Simulation summary

SevenNet-0 (machine-learned potential) gives diamond-cubic germanium in Fd3̄m a cell volume V of 190.2 Å³ and a number of atoms in the cell of 8.

HSEsol gives Ta₂TiSiC₄ in P3m1 a cell volume V of 100.4 Å³ and a number of formula units Z of 1.

LDA gives AlGaP₂ in P2/m a cell volume V of 161.2 Å³ and a number of formula units Z of 2.

PBEsol predicts that CuCaO₂ in P4/mmm has a cell volume V of 45.89 Å³ and a number of atoms in the cell of 4.

r²SCAN gives dimanganese arsenide in P4/nmm a cell volume V (6 atoms) of 94.08 Å³.

LDA gives SnZnO₂ in P4/nmm a cell volume V (8 atoms) of 108.9 Å³.

AM05 gives RhAsTe in P213 a cell volume V of 236.5 Å³ and a number of formula units Z of 4.

OFR2 gives CuBa₂Cl₆ in I4/mmm a cell volume V (Z = 2) of 435.3 Å³.

PBEsol predicts that AgW₃ in Pm3̄m has a cell volume V (4 atoms) of 62.54 Å³.

r²SCAN+rVV10 predicts that SmNa₃Br₆ in R3̄ has a cell volume V (hexagonal axes) of 927.0 Å³ and a number of formula units Z of 3.

vdW-DF-C09 gives Nb₂AlLaO₈ in Cm a cell volume V (Z = 2) of 342.2 Å³ and a volume per atom of 14.26 Å³.

PBEsol gives Mo₃TaTi₂ in P3m1 a cell volume V of 94.57 Å³, a number of atoms in the cell of 6 and a volume per atom of 15.76 Å³.

HSE06 gives SnGe₂SiSeS₇ in P1 a cell volume V (12 atoms) of 310.7 Å³.

PBEsol gives AlBaBO₃F₂ in P6̄2c a cell volume V (Z = 2) of 192.4 Å³.

r²SCAN gives Sc3FeB7 in Cmcm a cell volume V of 426.8 Å³ and a number of formula units Z of 4.

SCAN predicts that AuPtLa₂ in P4/mmm has a cell volume V (Z = 1) of 100.4 Å³ and a volume per atom of 25.10 Å³.

SevenNet-0 (machine-learned potential) gives Bi₃ScAs₄O₁₆ in P2 a cell volume V (24 atoms) of 312.1 Å³.

PBEsol gives Ti2ZnAl3 in Cmmm a cell volume V of 183.3 Å³ and a number of atoms in the cell of 12.

r²SCAN-L gives AlPtCoTi in F4̄3m a cell volume V (Z = 4) of 224.8 Å³.

r²SCAN gives SrMgAl4 in P6/mmm a cell volume V of 134.7 Å³ and a number of formula units Z of 1.

PET-OMAD-S (machine-learned potential) predicts that CdIn2SnSb4 in Cm has a cell volume V (Z = 2) of 550.5 Å³ and a volume per atom of 34.40 Å³.

r²SCAN gives Cu₂ThK₂S₄ in C2/m a cell volume V of 416.9 Å³ and a number of atoms in the cell of 18.

r²SCAN predicts that IrCoSi in P6₃/mmc has a cell volume V of 71.64 Å³, a number of atoms in the cell of 6 and a volume per atom of 11.94 Å³.

PET-OMat-S (machine-learned potential) gives Ni2Al5 in R-3m a cell volume V (hexagonal axes) of 297.7 Å³ and a number of atoms in the cell of 21.